Calculated properties

[HSE] Ca2NI (space group P63/mmc), (10-10) surface, ending in I (out of Ca2I) over 2 Ca (out of Ca2I) and 2 N, from the bulk band edges: surface electron affinity = 2.53 eV
[r2SCAN+rVV10 shifted to the HSE06 gap] C6H16Cl4CoN2 (space group C2/c): onset of direct absorption at 1 per μm = 4.82 eV, calculated onset above band gap = 0.02 eV, onset of direct absorption at 10 per μm = 6.78 eV, direct absorption at 589 nm = 0.00 per μm, efficiency of an ideal solar cell 0.5 μm thick by direct absorption = 0.0 %
[r2SCAN+rVV10] mullite-type Bi2Al4O9(010) deposited on hexagonal zinc oxide (11-20): work of separation = 0.666 J/m², shortest distance across = 2.00 Å, interface dipole = -0.720 eV
[GGA-PBEsol] Ag2Ba3CuIn3Mg6 (space group Fmm2): density = 4.865 g/cm³, mean distance to the nearest neighbour = 2.888 Å, lattice constant a = 6.915 Å, lattice constant b = 20.82 Å, lattice constant c = 11.20 Å, mean distance from Ag to its 5 nearest neighbours = 2.789 Å
[r²SCAN] BaGe2Rh2 (space group I4/mmm): wavelength (dip in reflectance) = 440 nm, reflectance (dip in reflectance) = 41 %
[r²SCAN] ScFeAl5 (space group P4/mmm): calculated band gap = 0.00 eV
[r2SCAN + spin-orbit coupling] Ni3Pd3Pt2 (space group Immm): orbital moments (spins along a, Pt) = 0.118 μB
[r²SCAN] ZrFe4Ga8 (space group I4/mmm): electrons per atom (filled shells, Zr 4d) = 3.1, band centre from the Fermi level (filled shells, Zr 4d) = -2.33 eV, electrons per atom (filled shells, Fe 3d) = 6.8, band centre from the Fermi level (filled shells, Fe 3d) = -2.47 eV, electrons per atom (filled shells, Ga 4s) = 1.0, band centre from the Fermi level (filled shells, Ga 4s) = -7.09 eV
[r2SCAN with HSE06 band edges] O9Sr4Ta2 (space group P6_3/m), substitutional fluorine impurity at the oxygen site (F_O), site multiplicity 12, Wyckoff letter i, coordinates 0.08, 0.35, 0.6: zero phonon line (hole capture at charge 0) = 4.71 eV, relaxation energy (hole capture at charge 0) = 1.34 eV, mean phonon energy (hole capture at charge 0) = 63 meV, lower bound on the Huang Rhys factor (hole capture at charge 0) = 21.3, classical barrier to nonradiative capture (hole capture at charge 0) = 2.12 eV, emission peak if radiative (hole capture at charge 0) = 3.37 eV
[r²SCAN] Be13Yb (space group Fm-3c): interband ε2 (3 eV) = 12, interband ε2 (5 eV) = 12
[r²SCAN] GeLaPt (space group P6_3/mmc): energy of formation = -1.19 eV per atom
[HSE06+D3] I4MgV (space group P2/m), two-dimensional (2D) nanosheet, 2-layer slab: hole mass (harmonic mean over directions) = 2.630 m_e, largest spin moment on one atom = 2.682 μB
[r²SCAN] Th (space group Fm-3m): plasma frequency = 7.15 eV, rms Fermi velocity = 7.28 ×10⁵ m/s, resistivity times mean free path = 7.32 ×10⁻¹⁶ Ω m²
[HSE] V2S3 (space group P21/m): calculated band gap = 1.09 eV
[r²SCAN] Cd2MgO3 (space group P-3m1), biaxially strained by -1.5% in the (0001) plane: lowest optical phonon at the zone centre (negative if imaginary) = 99.09 cm⁻¹, mean lattice thermal conductivity at 300 K = 7.486 W/(m K), lattice thermal conductivity across the c axis at 300 K = 7.767 W/(m K), lattice thermal conductivity along the c axis at 300 K = 6.925 W/(m K), mean lattice thermal conductivity at 300 K with a single isotope of each element = 7.647 W/(m K)
[r2SCAN+rVV10] C2H8Ag2ClN5O3S2 (space group P-1): field gradient Vzz (Cl) = 5.75 ×10²¹ V/m², field gradient's asymmetry (Cl) = 0.35, quadrupole coupling size (Cl) = 11.4 MHz, highest NQR line (Cl) = 5.80 MHz